Calculated properties

Task: estimate the PBEsol+DMFT at 600 K, paramagnetic result for TcY2S4 (space group Cmc21) (double counting: following, kelvin: 600).
Answer: E_g (DMFT, paramagnetic) 0.0 eV, mass enhancement m*/m from DFT+DMFT 1.7, Sommerfeld coefficient γ per formula unit from DMFT 29.7 mJ/(mol K²), largest PM-state long-lived site magnetic moment along one axis calculated with DMFT 0.7 Bohr magnetons and largest single-axis instantaneous local moment from dynamical mean-field theory 1.62 Bohr magnetons